DFT results

| formula | symmetry | case | functional | remark | result |
|---|---|---|---|---|---|
| PdGa₂Al | Cmcm, no. 63 | - | r²SCAN | - | unscreened Drude plasma energy 5.86 eV; minimum Drude plasma frequency over polarization directions 5.22 eV; lowest volume plasmon energy Ep 15.41 eV; plasmonic FOM (−Re ε/Im ε) at 633 nm 0.04; solar absorptance of an opaque sample 33 %; daylight transmission at 10 nm thickness 11 % |
| CuInGa₄Se₈ | P4̄2m, no. 111 | - | r2SCAN and r2SCAN+rVV10 | - | static dielectric constant ε0 11.1 |
| 1L-In2Se3-tet/1L-SiH | - | - | r2SCAN+rVV10 with HSE06 band edges | - | CBO (In₂Se₃-tet − SiH) -1.36 eV |
| NaZrS₂ | R3̄m, no. 166 | (112̄0) surface plane, 5.4-Å-thick slab | optB88-vdW | - | DOS near EF (about ±0.2 eV) 0.248 states/eV per atom |
| 1L-WTeSe/1L-Mo₀.₅W₀.₅S₂ | - | - | HSE06 with r2SCAN's spin-orbit shift | - | calculated bandgap of Mo₀.₅W₀.₅S₂ 2.051 eV; calculated bandgap of WTeSe 1.493 eV |
| 2H-AlN | - | Si on the Al site paired with O on the N site | r²SCAN | - | lowest energy found at a separation of 3.08 Å relative to the nearest-neighbor pair (charge state +2) -0.64 eV; lowest energy found at a separation of 3.64 Å relative to the nearest-neighbor pair (charge state +2) -0.67 eV; lowest energy found at a separation of 4.37 Å relative to the nearest-neighbor pair (charge state +2) -0.72 eV |
| YCo₄Si | P6̄m2, no. 187 | - | r²SCAN | - | mean atomic volume 13.8 Å3/atom |
| Ba₁₂Pt₅In | C2/m, no. 12 | - | r2SCAN+rVV10 | - | D(EF) with spin-orbit interaction 0.60 per eV per atom |
| Sr3Ni4Sn4 | I-43m | - | r²SCAN | - | normalized volume derivative of the magnetic moment, (V/M)(dM/dV) 0.44; bulk modulus −V(∂P/∂V) 70.2 GPa |
| Rb3YAc2S6 | C2/m | - | r2SCAN+rVV10 | - | per-atom electron population of the occupied Rb(4p) states 6.0; centre of gravity of the occupied Rb 4p states with respect to the top of the valence band -9.79 eV; per-atom electron population of the occupied Y(4d) states 1.7; per-atom electron population of the occupied Ac(6d) states 1.8; per-atom electron population of the occupied Ac(5f) states 0.5; centre of gravity of the occupied Ac 5f states with respect to the top of the valence band -1.97 eV |
| HfGeVO₆ | P4₂nm, no. 102 | - | r2SCAN+U | - | TN 9.5 K; mean-field critical temperature 14 K; θCW -14 K; magnon band width 9.0 meV; maximum magnon velocity 4.6 km/s; minimum spin-wave velocity 2.3 km/s |
| ZnTa2O6 | Pbcn | (131) surface, ending in 2 O over O, from the bulk band edges | r²SCAN | - | surface IP 7.91 eV |
| Ba₃In₂Al₂ | C2/m, no. 12 | - | r²SCAN | - | shortest Al–Al distance 2.64 Å; first-neighbor distance r(In–Al) 2.84 Å; first-neighbor distance r(Ba–Al) 3.57 Å |
| Ti₄CdSiC₂ | P6̄m2, no. 187 | - | r²SCAN | - | DOS near EF (about ±0.2 eV) 0.398 states/eV per atom |
| Al5N2Sb3 | Imm2 | - | HSE | - | ΔHf -0.36 eV/atom |
| LiAg3O2 | Ibam | holes | HSE06+SOC | - | Seebeck coefficient S at T = 900 K and doping concentration 1e+18 cm⁻³ 714 uV/K; Seebeck coefficient S at T = 900 K and doping concentration 1e+19 cm⁻³ 516 uV/K; Seebeck coefficient S at T = 900 K and doping concentration 1e+20 cm⁻³ 324 uV/K; Seebeck coefficient S at T = 900 K and doping concentration 1e+21 cm⁻³ 162 uV/K |
| ordered W₀.₇₅Mo₀.₂₅Se₂ | P6̄m2, no. 187 | conduction-band electrons | r2SCAN+SOC | The undoped crystal's own electrons and holes change the coefficient by 10 μV/K or more up to 10¹⁸ per cm³ at 900 K, and the second set's often at heavier doping and lower temperature too. Those values hang on the gap, and on giving electrons and holes the same relaxation time. r2SCAN usually makes a gap too narrow. HSE06 gives these bands a gap of 1.30 eV | Seebeck coefficient S at T = 300 K and doping concentration 1e+18 cm⁻³ -583 uV/K; Seebeck coefficient S at T = 300 K and doping concentration 1e+19 cm⁻³ -387 uV/K; Seebeck coefficient S at T = 300 K and doping concentration 1e+20 cm⁻³ -201 uV/K; Seebeck coefficient S at T = 300 K and doping concentration 1e+21 cm⁻³ -54 uV/K |
| BiAs₂S₄ | P1, no. 1 | - | r2SCAN shifted to the HSE06 gap+SOC | - | refractive index in the long-wavelength limit 3.18; optical dielectric constant 10.1; refractive index n (λ = 589 nm) 3.85; zero-frequency electronic birefringence Δn(0) 0.366; birefringence at 589 nm 0.420; photon energy at which the direct absorption coefficient reaches 1 μm⁻¹ 1.59 eV |
| LiAlP₂S₆ | C2/c, no. 15 | - | r2SCAN+rVV10 | - | calculated single-layer band gap 3.30 eV; calculated minimum direct band gap of the monolayer 3.46 eV |
| PaUTi2O8 | P1 | - | r2SCAN+U | - | electron effective mass m* 9.10 m₀ |
| monolayer PdSe2 on Pd(100) | - | - | r2SCAN+rVV10 | - | unrelaxed interfacial cleavage energy 1.904 J/m2; vertical distance between the monolayer and the surface 2.019 Å; work function Φ of the contact 5.193 eV; vacuum level (VL) shift due to the added sheet -0.230 eV |
| BaPdS₂ | Cmcm, no. 63 | biaxially strained by -3% in the (001) plane | SevenNet-0 (machine-learned potential) | - | strain energy per atom 11.88 meV per atom; average in-plane stress (σxx + σyy)/2 (tensile > 0) -2.625 GPa |
| Fe (110) on a baddeleyite-type ZrO₂ (1̄11) substrate | - | - | r2SCAN+rVV10 with HSE06 band edges | - | n-type barrier height 1.38 eV |
| rock-salt ZnO | Fm3̄m, no. 225 | (100) surface plane, ZnO termination above ZnO | r²SCAN | - | outward displacement of the outermost Zn atoms relative to the slab centre -0.04 Å; outward displacement of the outermost O atoms relative to the slab centre 0.01 Å |
| UOICl | R3m | - | HSE | - | calculated single-layer band gap 1.96 eV |
| La6Ti3O5Se9 | C2/m | - | r²SCAN | - | per-atom electron population of the occupied O(2p) states 4.8; normalized first moment of the occupied O 2p projected density of states about EF -4.82 eV; per-atom electron population of the occupied Se(4p) states 4.6; normalized first moment of the occupied Se 4p projected density of states about EF -3.01 eV |
| B1 MgO | - | F on the O site paired with Al on the Mg site | HSE | - | binding energy of the complex (Fermi level at the valence band maximum, energy released on pairing) -0.58 eV; binding energy of the complex (Fermi level in the middle of the gap, energy released on pairing) -0.58 eV; binding energy of the complex (Fermi level at the conduction band minimum, energy released on pairing) 0.67 eV; binding energy of the complex (neutral defects, energy released on pairing) 0.67 eV |
| Lu₅GaS₉ | P1̄, no. 2 | S-on-Ga antisite defect | HSE | further charges may be stable | E(3+/1+) - E_VBM 0.39 eV; E_CBM - E(3+/1+) 2.36 eV; E(1+/0) - E_VBM 1.15 eV; E_CBM - E(1+/0) 1.61 eV; E(0/1-) - E_VBM 1.31 eV; E_CBM - E(0/1-) 1.44 eV |
| alpha-Hg2MoO4 | C2/c | - | r2SCAN+rVV10 | - | elastic stiffness constant C11 98.8 GPa; elastic stiffness constant C12 44.1 GPa; elastic stiffness constant C13 96.0 GPa; elastic stiffness constant C22 65.6 GPa; elastic stiffness constant C23 56.4 GPa; elastic stiffness constant C33 183 GPa |
| KAmSe₄ | P4/nbm, no. 125 | T/K = 300 | r2SCAN+rVV10 | - | third-order anharmonic force in classically sampled thermal configurations as a percent of the harmonic force 22; four-phonon percentage of the total scattering rate of heat-carrying phonons 8; 100 × κC/(κP + κC) 6 |
| La₂O₂Te | I4/mmm, no. 139 | La vacancy | HSE | - | E(0/1-) - E_VBM 0.02 eV; E_CBM - E(0/1-) 2.76 eV; E(1-/2-) - E_VBM 0.07 eV; E_CBM - E(1-/2-) 2.71 eV; E(2-/3-) - E_VBM 0.15 eV; E_CBM - E(2-/3-) 2.63 eV |
| Zr (0001) on a rutile-type TiO₂ (101) substrate | - | - | r2SCAN+rVV10 with HSE06 band edges | - | n-type barrier height 0.23 eV |